formula, space group, case, functional, remark, result, experiment
C16H18Cl2N2OZn, "P-1, #2", -, r2SCAN+rVV10, -, "electrons per atom (filled shells, N 2p) 3.6; band centre from the valence band top (filled shells, N 2p) -5.17 eV; electrons per atom (filled shells, H 1s) 0.7; band centre from the valence band top (filled shells, H 1s) -5.33 eV; electrons per atom (filled shells, Zn 3d) 10; band centre from the valence band top (filled shells, Zn 3d) -5.57 eV", -
Mg3Pd2Ga7, R-3m, -, DFT (r2SCAN), -, reflectance (450 nm) 72 %; reflectance (550 nm) 71 %; reflectance (633 nm) 72 %; reflectance (650 nm) 72 %, -
ScNi/4H-SiC(0001) Schottky contact, -, -, DFT (r2SCAN), -, interface energy 1.08 J/m², -
delafossite copper aluminum oxide, "R-3m, #166", -, DFT (r2SCAN), -, energy above hull 0.0 meV/atom; cohesive energy 5.58 eV/atom; density 5.14 g/cm³, "density 5.104 g/cm³ (rhombohedral, X-ray)"
amorphous Si0.25As0.07Sb0.1Se0.58, -, -, r2SCAN+rVV10, a learned potential made the glass, density 3.80 g/cm³, -
Bi6Se4S2Te3, "P-1, #2", -, r2SCAN+D3(BJ), -, volume 30 Å³/atom, -
BaIrGe3, I4mm, -, DFT (r2SCAN), -, shear modulus 48 GPa; Young's modulus 122 GPa, -
Sc5ZrZn4, P4/mmm, -, DFT (r2SCAN), -, states at the Fermi level per eV per atom of its element (Sc 3d) 1.11; states at the Fermi level per eV per atom of its element (Zr 4d) 1.28; states at the Fermi level per eV per atom of its element (Zn 3d) 0.019, -
alpha-terbium(III) sulfide, -, -, DFT (r2SCAN), -, bulk modulus 86 GPa, -
Ba3Cu3Sc4O12, "I4/mcm, #140", -, DFT (r2SCAN), -, gap slope with pressure 6.8 meV/GPa; computed gap slope with log volume -0.90 eV; computed least direct gap slope with log volume -1.27 eV; log moment slope with log volume 0.03; hydrostatic bulk modulus 134 GPa, -
PdPtCuAu, "P4mm, #99", -, DFT (r2SCAN), -, reflectance (450 nm) 57 %; reflectance (550 nm) 63 %; reflectance (633 nm) 66 %; reflectance (650 nm) 67 %, -
CsAu2P, "Cmcm, #63", "(010) facet, film thickness 14.4 Å", DFT-PBEsol, -, surface energy 0.2 J/m2, -
RbMgH2F, "P4/mmm, #123", -, SOGGA11, -, lowest optical phonon at the zone centre (negative if imaginary) 109.2 cm⁻¹; mean electronic relative permittivity 2.917; long-wavelength refractive index (mean over directions) 1.708; birefringence (extraordinary less ordinary index) -0.131, -
Na2Mg2O3, "P21/c, #14", -, DFT (r2SCAN), -, shear modulus 41 GPa; Young's modulus 105 GPa, -
SrAu3Al4, "P4/mmm, #123", -, DFT (r2SCAN), -, interband ε2 (3 eV) 13; interband ε2 (5 eV) 5.3, -
C5H6ClN3, "P21/c, #14", -, r2SCAN+rVV10, -, hole mass (along b) 4.8 m_e; hole mass (at 3° from the normal to the bc plane) 6.4 m_e; hole mass (at 3° from c) 16 m_e, -
RbK2Tb(PO4)2, "P-3m1, #164", -, r2SCAN shifted to the HSE06 gap, -, refractive index at long wavelengths 1.61; electronic permittivity 2.60; refractive index at 589 nm 1.63; birefringence at long wavelengths 0.003; birefringence at 589 nm 0.003; Abbe number 67, -
CaPt2As2, "P4/nmm, #129", -, DFT (r2SCAN), -, resistivity times mean free path along worst axis 32.8 ×10⁻¹⁶ Ω m², -
tetragonal zircon bismuth vanadate, -, substitutional Si impurity at the vanadium site, "r2SCAN, against HSE06's band edges", -, "dopant acceptor level above the valence-band top 0.48 eV; defect's deepest level, from the nearer band edge 0.48 eV", -
a-SiO2–In3Mn interface, -, -, DFT (r2SCAN), a learned potential made the glass, effective work function 4.024 eV; work function of the parted electrode 4.123 eV; unrelaxed work of separation 0.039 J/m², -
CsBiCuCl6, "C2, #5", -, r2SCAN+rVV10, -, electron density of states mass 5.0 m_e; effective density of conduction states at 300 K 2.8e+20 per cm³; distance to the next conduction band of its spin 2.94 eV; distance to the conduction bottom of the other spin 3.00 eV; hole mass 11 m_e; hole density of states mass 11 m_e, -
Zr4Ru3Cu, "Pmmm, #47", 99Ru Mössbauer resonance, DFT (r2SCAN), -, mean isomer shift against Ru metal 0.04 mm/s, -
SrLa6Te8, "Fm-3m, #225", -, r2SCAN+rVV10, -, absorption of a small sphere in water (400 to 700 nm) 7.1 μm²/μm³; absorption of a small sphere in water (700 to 1350 nm) 18 μm²/μm³, -
MnZn6, "Fm-3m, #225", -, DFT (r2SCAN), -, formation energy 0.0 eV/atom, -